Calculated properties

## GaHfNbO6 (Pna21)
HSE06 results
unit cell volume: 397.4 Å³
number of atoms in the cell: 36

## NbRu3Ni2Al4 intermetallic (Amm2)
r2SCAN+rVV10 results
unit cell volume: 264.1 Å³
number of formula units Z: 2
volume per atom: 13.20 Å³

## Pd3Tl2Se2 (R-3m)
PBE results
volume of the unit cell (hexagonal axes): 461.4 Å³
number of formula units Z: 3

## MgGeN2 (P3m1)
PET-OMAD-S (machine-learned potential) results
volume of the unit cell (4 atoms): 47.94 Å³
volume per atom: 11.98 Å³

## Ru3RhAl4 (Pmmm)
MACE-MPA-0 (machine-learned potential) results
volume of the conventional unit cell: 108.6 Å³
number of atoms in the cell: 8

## double perovskite Ba2GdRuO6
r2SCAN results
unit cell volume (40 atoms): 593.6 Å³

## Co3PtO (cobalt platinum oxide) (R-3m)
r2SCAN results
volume of the conventional unit cell (hexagonal axes, Z = 6): 348.6 Å³

## Pr2Tb3Ga4 (Pnma)
r2SCAN+rVV10 results
conventional cell volume (Z = 4): 932.0 Å³

## RbNi2AlO6 (rubidium nickel aluminum oxide) (R-3)
r2SCAN+U results
cell volume (hexagonal axes, Z = 3): 408.9 Å³

## Ti3Al intermetallic (P6_3/mmc)
r2SCAN results
unit cell volume (Z = 2): 132.4 Å³
volume per atom: 16.55 Å³

## ordered Mg0.75Cd0.25O (Pm-3m)
PBE results
volume of the conventional unit cell: 87.30 Å³
number of atoms in the cell: 8
volume per atom: 10.91 Å³

## TlBiS2 (thallium bismuth sulfide) (R-3m)
PBE results
unit cell volume (hexagonal axes, Z = 3): 332.9 Å³
volume per atom: 27.74 Å³

## In4N3P (P-43m)
PET-OMAD-S (machine-learned potential) results
cell volume V: 141.6 Å³
number of formula units Z: 1
volume per atom: 17.70 Å³

## LiInSe2 (lithium indium selenide) (R-3m)
PET-OMAD-S (machine-learned potential) results
conventional cell volume (hexagonal axes, Z = 3): 252.8 Å³

## La2AuSi (lanthanum gold silicide) (Amm2)
r2SCAN results
conventional cell volume: 218.6 Å³
number of formula units Z: 2

## MgSc3Ir2 intermetallic (P4/mmm)
PET-MAD-S 1.6 (machine-learned potential) results
volume of the unit cell: 115.5 Å³
number of formula units Z: 1
volume per atom: 19.25 Å³